First-principles data

crystal	space group	functional	unit cell volume [Å³]	number of formula units Z	volume per atom [Å³]
Nb2HfC3	Immm, no. 71	PET-MAD-S 1.6 (machine-learned potential)	138.7	2	11.55